First-principles data

HISS+SOC predicts that MoWO5 (space group Amm2) has a calculated band gap of 0.0 eV.
TASK predicts that vacancy-ordered double perovskite Rb2SeBr6 (external pressure of 4 GPa) has a reciprocal of the direction-averaged inverse hole effective mass of 1.332 m_e.
MACE-MPA-0 (machine-learned potential) gives the neutral Va_{Ge} defect (site 3 of 6) in ordered Sn0.25Ge0.75Se0.125Te0.875 (space group P1) (32 atoms per supercell, pure elements as reference) a ΔEf of 0.1 eV.
r2SCAN predicts that Zr2AuZn (space group I4/mmm) has a cell volume per atom of 19 Å³/atom.
PBEsol gives ordered Ta0.75Nb0.25N (space group Imm2) ((010) biaxial strain, ε∥ = +1%, ε⊥ = 0) a near-Fermi-level density of states (DOS, window half-width ≈ 0.2 eV) of 0.051 states/eV per atom, an E_strained − E_unstrained of 5.485 meV per atom and an average in-plane stress (σxx + σyy)/2 (tensile > 0) of 8.327 GPa.
PBEsol gives Al3P2As (space group Imm2) (external pressure of 3 GPa) a frequency of the lowest Γ-point optical mode (negative values denote imaginary frequencies) of 100.3 cm-1, a mean κ_lat (T = 300 K) of 40.40 W/m-K and an average lattice thermal conductivity of the isotopically pure crystal at 300 K of 40.40 W/m-K.
r2SCAN predicts that Mg3Ru (space group Pmmn) has a resistivity × MFP, worst axis of 30.3 ×10⁻¹⁶ Ω m².
r2SCAN predicts that GaTaO4 (space group C2/m) (600 K) has a κph of 4.5 W/m-K, a κ_lat without phonon-isotope scattering of 4.5 W/m-K, a κph with boundary scattering for 100 nm grains of 3.1 W/m-K, a phonon thermal diffusivity of 1.5 mm²/s, a CV/V of 3.04 MJ/(m³ K) and an anharmonic phonon linewidth as a percentage of phonon frequency (weighted by heat capacity) of 5.2.
r2SCAN+rVV10 predicts that amorphous As29Se44Te27 (remark: a learned potential made the glass) has a density ρ of 4.822 g/cm3, a Young's modulus of 15.816 GPa, a CN_avg of 2.323, a bond length averaged over all bonds of 2.523 angstrom and an energy of formation of 0.022 eV per atom.
r2SCAN+rVV10 gives barium iodide (100)/strontium titanate (100) a work of interfacial separation of 0.508 J/m2, a shortest nearest-neighbor distance across the interface of 2.80 angstrom and an interface dipole (ID) of 1.46 eV.
PBEsol+DMFT gives Ni5O8 (space group C2/m) (remark: not the ground state) a maximum long-time d-shell magnetic moment in the paramagnetic phase of 1.758 μ_B and a largest instantaneous d-shell moment m_inst of 1.859 μ_B.
r2SCAN predicts that WCrAl2 (space group P4mm) has a mean interband ε″ (800–2500 nm) of 7.1.